First-principles data

DFT (r2SCAN) run on Al8CuY2 (P4/mmm, tetragonal) finished: imaginary dielectric function ε2 (interband only) at 0.5 eV = 57, imaginary dielectric function ε2 (interband only) at 0.75 eV = 42, imaginary dielectric function ε2 (interband only) at 1 eV = 24, imaginary dielectric function ε2 (interband only) at 1.25 eV = 19, imaginary dielectric function ε2 (interband only) at 1.5 eV = 23, imaginary dielectric function ε2 (interband only) at 2 eV = 26
HSE06+D3 run on zinc-blende PoZn finished: ΔEf = -0.27 eV atom⁻¹
r²SCAN + spin-orbit coupling run on AlFeV6 (Pm-3, cubic) finished: V orbital magnetic moment (spin quantization axis along a) = -0.008 μ_B, Fe orbital magnetic moment (spin quantization axis along a) = 0.031 μ_B
hybrid DFT (HSE06) run on AlCdCuTe3 (Cm, monoclinic), Cd on the Cu site finished: (0/1+) CTL above the VBM = 1.49 eV, (0/1+) CTL below the CBM = 0.02 eV
r²SCANh run on Ag2O3Si (P2_12_12_1, orthorhombic), +1.6% uniaxial strain along [010], other dimensions held finished: computed electronic band gap = 1.80 eV
r²SCAN+rVV10 run on Cl5YZn (C2/c, monoclinic) finished: main component Vzz of the EFG tensor at Y = 2.89 ×10²¹ V/m², asymmetry parameter of the electric field gradient at Y = 0.07, main component Vzz of the EFG tensor at Zn = 3.24 ×10²¹ V/m², asymmetry parameter of the electric field gradient at Zn = 0.29, unsigned quadrupole coupling constant (QCC) of Zn = 9.55 MHz, highest nuclear quadrupole resonance frequency of zinc = 2.82 MHz
DFT (r2SCAN) run on Ru2ZnGa2 (P4/mbm) finished: Ru 4d orbital occupancy per atom = 7.6, centroid of the occupied Ru 4d PDOS (EF = 0) = -2.20 eV, Zn 3d orbital occupancy per atom = 9.9, centroid of the occupied Zn 3d PDOS (EF = 0) = -7.08 eV, Ga 4s orbital occupancy per atom = 1.1, centroid of the occupied Ga 4s PDOS (EF = 0) = -7.03 eV
DFT (r2SCAN) run on Ge3O12Sb4 (I-43d, cubic), at 600 K finished: cutoff frequency for 50% of the phonon heat transport = 34 cm-1